{"formula": "Ga4As3Bi", "sg": "P-43m, cubic", "case": "[001], [110] shear strain component = +1.5%", "xc": "HSE06", "remark": "doubtful: the result may have an error that comes from the set-up or the analysis", "strain energy [meV per atom]": 1.135, "τ [GPa]": 0.909}
{"formula": "LaCdIn2Al4", "sg": "P4/mmm, tetragonal", "case": "+3% [110] uniaxial strain, lateral dimensions fixed", "xc": "SevenNet-0 (machine-learned potential)", "strain energy [meV per atom]": 2.590, "uniaxial stress (tension positive) [GPa]": 1.125}
{"formula": "HfSeTe", "sg": "P3m1", "case": "+3% biaxial strain in the (0001) plane", "xc": "SCAN+rVV10", "strain energy [meV per atom]": 14.74, "mean in-plane normal stress in the tension-positive convention [GPa]": 2.992}
{"formula": "Ti3MoAl2", "sg": "P-3m1, trigonal", "case": "+0.75% [0001] uniaxial strain", "xc": "PBEsol", "strain energy [meV per atom]": 0.671, "uniaxial stress (tension positive) [GPa]": 1.830}
{"formula": "rock-salt SrO", "sg": "Fm-3m, cubic", "case": "-2.4% [111] uniaxial strain", "xc": "LDA", "strain energy [meV per atom]": 4.255, "uniaxial stress (tension positive) [GPa]": -3.264}
{"formula": "BaNb2O6", "sg": "Pmma", "case": "+2.4% biaxial strain in the (001) plane", "xc": "PBEsol", "strain energy [meV per atom]": 14.39, "mean in-plane normal stress in the tension-positive convention [GPa]": 6.693}
{"formula": "PtIn2GeO6", "sg": "R3", "case": "+2.4% uniaxial strain along [0001]", "xc": "vdW-DF2", "strain energy [meV per atom]": 1.674, "uniaxial stress (tension positive) [GPa]": 1.865}
{"formula": "IrSn4", "sg": "Ccce", "case": "+2% uniaxial strain along [001]", "xc": "PET-OMat-S (machine-learned potential)", "strain energy [meV per atom]": 2.562, "uniaxial stress (tension positive) [GPa]": 1.676}
{"formula": "Ti3CoPt2Si3", "sg": "P3m1", "case": "+2% biaxial strain in the (0001) plane, other dimensions held", "xc": "r²SCAN", "remark": "doubtful", "strain energy [meV per atom]": 12.67}
{"formula": "wurtzite GaAs", "case": "ε_biax = -1.5% in the (11-20) plane, all other strains zero", "xc": "LDA", "strain energy [meV per atom]": 6.151, "mean in-plane normal stress in the tension-positive convention [GPa]": -2.987}
{"formula": "ordered Si0.3Ge0.7", "sg": "R3m, rhombohedral", "case": "biaxially strained by -1% in the (0001) plane", "xc": "r2SCAN+SOC", "strain energy [meV per atom]": 2.762, "mean in-plane normal stress in the tension-positive convention [GPa]": -2.055}
{"formula": "TaSbRh6", "sg": "P4/mmm, tetragonal", "case": "-3.6% [110] uniaxial strain, lateral dimensions fixed", "xc": "r²SCAN", "remark": "doubtful", "strain energy [meV per atom]": 30.72}
{"formula": "purple gold (AuAl2)", "case": "biaxially strained by -2% in the (111) plane", "xc": "EAM (force field)", "strain energy [meV per atom]": -9.985, "mean in-plane normal stress in the tension-positive convention [GPa]": 2.703}
{"formula": "Sc5InN6", "sg": "P4/mmm, tetragonal", "case": "biaxially strained by -1% in the (001) plane", "xc": "PBEsol", "strain energy [meV per atom]": 3.329, "mean in-plane normal stress in the tension-positive convention [GPa]": -4.706}
{"formula": "ordered Si0.5Sn0.5", "sg": "I-4, tetragonal", "case": "ε_biax = +1.6% in the (001) plane, all other strains zero", "xc": "SevenNet-l3i5 (machine-learned potential)", "strain energy [meV per atom]": 5.037, "mean in-plane normal stress in the tension-positive convention [GPa]": 1.770}
{"formula": "Ca2Ti2SnSiO10", "sg": "C2, monoclinic", "case": "biaxially strained by +2.25% in the (010) plane", "xc": "rigid-ion Morse (force field)", "strain energy [meV per atom]": 6.271, "mean in-plane normal stress in the tension-positive convention [GPa]": 3.302}